DFT results

With HSE06 with spin-orbit coupling, we obtain for Cs4Ba3Bi(CO3)4SeF3 in Pm, No. 6 a conduction-band-edge spin splitting calculated with HSE06 of 924 meV, a linear spin-splitting coefficient at the conduction band minimum (HSE06) of 8.86 eV Å, a Rashba character of the spin texture around the conduction band minimum in HSE06 of 51 %, a single-axis share of the spin texture at the conduction band minimum in HSE06 of 100 %, a HSE06 overall share of conduction-band-edge spins along a single axis of 100 % and a valley splitting Δv of the valence band edge at the HSE06 level of 0.000 meV.